ThIr₅(101̄0) [P6/mmm] with a PdHg(110) [P4/mmm] overlayer was studied in r2SCAN+rVV10, where its work of separation equals 2.83 J/m², its shortest distance across equals 2.61 Å and its contact potential equals 0.98 eV.